crystal & space group & method & remark & result \\
\hline
TbCo2Si2 & No. 139 & DFT (r2SCAN) & - & stiffness coefficient c$_{11}$ 287 GPa; stiffness coefficient c$_{12}$ 101 GPa; stiffness coefficient c$_{13}$ 101 GPa; stiffness coefficient c$_{33}$ 245 GPa; stiffness coefficient c$_{44}$ 125 GPa; stiffness coefficient c$_{66}$ 133 GPa \\
Y2In3 & Fdd2 & DFT (r2SCAN) & - & stiffness coefficient c$_{11}$ 117 GPa; stiffness coefficient c$_{12}$ 37.7 GPa; stiffness coefficient c$_{13}$ 37.3 GPa; stiffness coefficient c$_{22}$ 114 GPa; stiffness coefficient c$_{23}$ 44.4 GPa; stiffness coefficient c$_{33}$ 111 GPa \\
IrRuCoNb & Pmmm, #47 & DFT (r2SCAN) & - & stiffness coefficient c$_{11}$ 397 GPa; stiffness coefficient c$_{12}$ 219 GPa; stiffness coefficient c$_{13}$ 215 GPa; stiffness coefficient c$_{22}$ 331 GPa; stiffness coefficient c$_{23}$ 176 GPa; stiffness coefficient c$_{33}$ 399 GPa \\
MgZn3Te4 & I-42m & r2SCAN+rVV10 & - & stiffness coefficient c$_{11}$ 66.0 GPa; stiffness coefficient c$_{12}$ 39.3 GPa; stiffness coefficient c$_{13}$ 39.5 GPa; stiffness coefficient c$_{33}$ 65.7 GPa; stiffness coefficient c$_{44}$ 28.2 GPa; stiffness coefficient c$_{66}$ 28.2 GPa \\
Fe3PdAl4 & P2/m & DFT (r2SCAN) & - & stiffness coefficient c$_{46}$ -14.9 GPa \\
Ge$_5$Te$_6$ & C2/m, #12 & r2SCAN+rVV10 & - & stiffness coefficient c$_{46}$ 3.2 GPa \\
Au$_3$SbS$_3$ & R3c, #161 & DFT (r2SCAN) & - & stiffness coefficient c$_{11}$ 44.7 GPa; stiffness coefficient c$_{12}$ 19.1 GPa; stiffness coefficient c$_{13}$ 27.7 GPa; stiffness coefficient c$_{33}$ 51.6 GPa; stiffness coefficient c$_{44}$ 19.5 GPa; stiffness coefficient c$_{14}$ 1.5 GPa \\
Ga$_3$Y$_7$N$_2$ & Cmmm, #65 & DFT (r2SCAN) & elastically unstable & stiffness coefficient c$_{44}$ -3.6 GPa; stiffness coefficient c$_{55}$ 59.7 GPa; stiffness coefficient c$_{66}$ 46.4 GPa \\